Calculated properties

According to r²SCAN+rVV10, a tetragonal TiAl(001)/orthorhombic GeAsSe(001) stack (remark: this method failed a lab check: work of separation) has a work of separation per unit area of 2.97 J m-2.
Experimentally, Se2Zr (P-3m1) has a band gap of 1.1 eV (1T). At the sX-LDA level, 1T-Se2Zr shows a calculated band gap of 0.7 eV.
At the r2SCAN level, CaPPd2 [Pnma] shows an orbital-resolved DOS at EF for Ca 3d (eV⁻¹ per Ca atom) of 0.19, an orbital-resolved DOS at EF for Pd 4d (eV⁻¹ per Pd atom) of 0.30 and an orbital-resolved DOS at EF for P 3p (eV⁻¹ per P atom) of 0.52.
According to r²SCAN+rVV10, Sb(01-12)/ML InSe has an unrelaxed work of adhesion of 0.283 J m-2, a vertical separation dz at the interface of 3.411 angstrom, a WF of the contact of 4.241 eV and a vacuum level (VL) shift due to the added sheet of 0.140 eV.
At the LDA level, C16H24Br4CuN2 [C2] (constrained to the C16H24Cl4CuN2 lattice) (remark: doubtful) shows an orientationally averaged effective hole mass (harmonic average) of 4.480 m_e.
At the r²SCAN with HSE06 band edges level, interstitial Al in CaAl4S7 [Pmn21] (in the growth that favours it most) (remark: further charges may be stable) shows a defect formation energy ΔHD,q (q = +3, EF = EV) of -4.72 eV, a defect formation energy ΔHD,q (q = +2, EF = EV) of -3.82 eV, a defect formation energy ΔHD,q (q = +1, EF = EV) of -1.56 eV, a defect formation energy ΔHD,q (q = 0, EF = EV) of 2.23 eV and a defect formation energy ΔHD,q (q = -1, EF = EV) of 6.00 eV.
According to r²SCAN with HSE06 band edges, the Mn(Zr) defect in scheelite-type O4SiZr has a ZPL of the conduction-band-to-defect transition (initial charge state -1) of 3.30 eV, a relaxation energy for electron capture in charge state -1 of 1.31 eV, an average phonon energy ⟨ħω⟩ for electron trapping at a defect of charge -1 of 70 meV, a lower bound on the HR factor for electron capture at charge -1 of 18.8, a classical nonradiative multiphonon (NMP) barrier for electron capture in charge state -1 of 0.75 eV and an emission peak energy for radiative electron capture in charge state -1 of 1.99 eV.
At the r2SCAN level, Al6Cu10Ga [P-31m] shows a CIELAB lightness L* of 83, an a* value of -1, a b* coordinate in CIELAB colour space of -2 and a C* of 3.